Computed values

At the r2SCAN meta-GGA level, hexagonal SnO in P6̄2m, #189 shows a unit cell volume (6 atoms) of 100.3 Å³.

According to r2SCAN+rVV10, monoclinic C₆H₆ClN₃ in P2₁/c, #14 has a unit cell volume (64 atoms) of 671.4 Å³.

According to r2SCAN meta-GGA, tetragonal ScHf₄TaGe₄ in P4/m, #83 has a unit cell volume (10 atoms) of 184.3 Å³ and a volume per atom of 18.43 Å³.

At the GGA-PBEsol level, tetragonal LaPd₂Ge₂ in I4/mmm, #139 shows a unit cell volume (Z = 2) of 189.4 Å³.

According to PET-OMat-S (machine-learned potential), tetragonal MgAu₅P in P4/mmm, #123 has a unit cell volume (7 atoms) of 127.5 Å³.

At the HSE06 hybrid DFT level, hexagonal LiPbN in P6₃mc, #186 shows a unit cell volume (6 atoms) of 103.1 Å³ and a volume per atom of 17.18 Å³.

According to GGA-PBEsol, rhombohedral Mg₂Cd₅S₇ in R3m, #160 has a unit cell volume (hexagonal axes, 42 atoms) of 1011 Å³.

According to HSE06 hybrid DFT, monoclinic BiInS₂ in P2₁/m, #11 has a unit cell volume of 214.8 Å³ and a number of atoms in the cell of 8.

At the GGA-PBEsol level, rhombohedral CdSnO₃ in R3c, #161 shows a unit cell volume (hexagonal axes, 30 atoms) of 372.5 Å³.

At the vdW-DF-cx level, rhombohedral Rb₂KAu₃Bi₂ in R3̄m, #166 shows a unit cell volume (hexagonal axes, Z = 3) of 770.1 Å³ and a volume per atom of 32.09 Å³.

According to GGA-PBEsol, orthorhombic InGaAsSb in Pmm2, #25 has a unit cell volume of 113.6 Å³ and a number of formula units Z of 1.

According to GGA-PBE, orthorhombic In₂O₃ in Pnma, #62 has a unit cell volume (20 atoms) of 249.5 Å³.

According to HSE06 hybrid DFT, tetragonal GaSnNbO₆ in P4̄2₁m, #113 has a unit cell volume (Z = 2) of 201.6 Å³.

According to GGA-PBEsol, monoclinic Ga₃AlP₄ in Cm, #8 has a unit cell volume (16 atoms) of 323.2 Å³.

According to GGA-PBEsol, trigonal BaTiAs₂O₈ in P3̄, #147 has a unit cell volume (12 atoms) of 171.6 Å³.

At the vdW-DF-cx level, orthorhombic CdCuMg₂O₄ in Pmm2, #25 (remark: doubtful) shows a unit cell volume of 88.51 Å³, a number of atoms in the cell of 8 and a volume per atom of 11.06 Å³.

At the r2SCAN meta-GGA level, tetragonal PrAlO₃ in I4/mcm, #140 shows a unit cell volume of 214.6 Å³, a number of formula units Z of 4 and a volume per atom of 10.73 Å³.

According to r2SCAN+rVV10, trigonal Ca₂TeCl₂ in P3̄m1, #164 has a unit cell volume (5 atoms) of 138.2 Å³ and a volume per atom of 27.65 Å³.

At the r2SCAN+rVV10 level, orthorhombic Al₄CO₄ in Cmc2₁, #36 shows a unit cell volume of 442.4 Å³, a number of atoms in the cell of 36 and a volume per atom of 12.29 Å³.

At the PET-OMAD-S (machine-learned potential) level, CsZn4As3 in P4/mmm shows a unit cell volume of 180.2 Å³ and a number of atoms in the cell of 8.

According to PET-OMat-S+D3(BJ) (machine-learned potential), tetragonal BaSrHf₂O₆ in P4/mmm, #123 has a unit cell volume of 142.6 Å³ and a number of formula units Z of 1.

At the GFN1-xTB (tight binding) level, wurtzite GaAs in P6₃mc, #186 shows a unit cell volume (4 atoms) of 96.26 Å³.

According to SevenNet-0 (machine-learned potential), Heusler FeCo2Ge in Fm-3m has a unit cell volume of 188.5 Å³ and a number of formula units Z of 4.

According to GGA-PBEsol, orthorhombic CdSeO₄ in Pmn2₁, #31 has a unit cell volume of 163.3 Å³, a number of atoms in the cell of 12 and a volume per atom of 13.61 Å³.

At the r2SCAN meta-GGA level, orthorhombic SrCoAl₄ in Cmcm, #63 shows a unit cell volume of 447.6 Å³, a number of formula units Z of 4 and a volume per atom of 18.65 Å³.

According to GFN1-xTB (tight binding), trigonal Sn₃Ge₈Pb in P3m1, #156 has a unit cell volume (Z = 1) of 329.7 Å³.

At the DFT-LDA level, Ge2As2O5 in P-3m1 shows a unit cell volume of 113.1 Å³, a number of formula units Z of 1 and a volume per atom of 12.57 Å³.

At the GGA-PBEsol level, rhombohedral In₂Te₃ in R3̄c, #167 shows a unit cell volume (hexagonal axes) of 950.5 Å³ and a number of atoms in the cell of 30.

According to r2SCAN meta-GGA, LaTi4Pd2 in Pmmn has a unit cell volume (Z = 10) of 1345 Å³ and a volume per atom of 19.21 Å³.

According to GGA-PBEsol, rhombohedral Pb₃HgRu₄O₁₄ in R3̄m, #166 has a unit cell volume (hexagonal axes, 66 atoms) of 807.2 Å³ and a volume per atom of 12.23 Å³.

According to HSE06 hybrid DFT, Ga4AlN4Sb in R3m has a unit cell volume (hexagonal axes) of 425.3 Å³ and a number of formula units Z of 3.

At the HSE06 hybrid DFT level, trigonal Au₇Zn₂ in P3̄1m, #162 shows a unit cell volume of 153.0 Å³, a number of formula units Z of 1 and a volume per atom of 17.00 Å³.